1. FeCoHoCl7 (space group C2): r2SCAN+U+rVV10 conventional cell volume 907.2 Å³, number of formula units Z 4
2. palladium ditelluride (space group P-3m1): vdW-DF-cx conventional cell volume 72.42 Å³, number of atoms in the cell 3
3. Y4Se5S (space group P-1): r2SCAN conventional cell volume 282.3 Å³, number of formula units Z 1
4. Rb2ThO3 (space group C2/m): r2SCAN+rVV10 conventional cell volume (24 atoms) 477.6 Å³, volume per atom 19.90 Å³
5. platinum digermanide (space group Fm-3m): SevenNet-l3i5 (machine-learned potential) conventional cell volume (12 atoms) 220.5 Å³
6. CoBiTe (space group P2_13): r2SCAN conventional cell volume (12 atoms) 259.8 Å³
7. TlCsCl2 (space group Pm): r2SCAN conventional cell volume (Z = 1) 144.4 Å³
8. HfNiSi (space group I4/mmm): MACE-MPA-0 (machine-learned potential) conventional cell volume 179.5 Å³, number of formula units Z 4